DFT results

1. cubic FeMn2Pb (F-43m, #216): LDA (remark: not the ground state) magnetic moment 8.77 μB per formula unit
2. tetragonal HgRu2Sc8Zn (I4/mmm, #139): BEEF-vdW (remark: another spin order may be lower) total spin moment 1.67 μB/formula unit
3. rhombohedral AlW4 (R-3m, #166): GGA-PBE net magnetic moment 0.00 μB per formula unit
4. NdSF (P4/nmm): MS0 (remark: other calculations of this phase find no net moment) net magnetic moment 3.0 μB per formula unit
5. orthorhombic SrPbO3 (Pnma): r2SCAN+rVV10 M_tot per f.u. 0.00 μ_B
6. monoclinic AlRh2Y2 (C2/c, #15): r²SCAN magnetic moment 0.00 μB per formula unit
7. orthorhombic CdF4Sn (Aem2, #39): r²SCAN total magnetic moment 0.00 μB/formula unit
8. trigonal Ag3Al5Ga (P3m1, #156): r²SCAN total magnetic moment 0.00 μB per formula unit
9. ZrVO3(PO4) (C2/m): r²SCAN magnetic moment per formula unit 0.00 μB
10. FeAlO2Cl2 (Pmm2): r2SCAN+U+rVV10 total magnetic moment 0.00 μB per formula unit
11. rhombohedral Cl6GdSc (R-3, #148): r²SCAN magnetic moment 7.00 μB/formula unit
12. Sn3O2 (P21): r2SCAN+rVV10 magnetic moment 0.00 μB/formula unit
13. tetragonal Ru5V4Zr (P4/mmm, #123): r²SCAN total magnetic moment 0.00 μB/formula unit
14. rhombohedral F2N3NaP2 (R3, #146): HSE net moment per formula unit 0.00 μB
15. Ce3EuErN5 (P-3m1): r²SCAN (remark: 4f moments left out; the magnetic order is undecided) magnetic moment 8.31 μB per formula unit
16. orthorhombic LaPtRh3SbTe3Y3 (Amm2, #38): r²SCAN net moment 0.00 μB/formula unit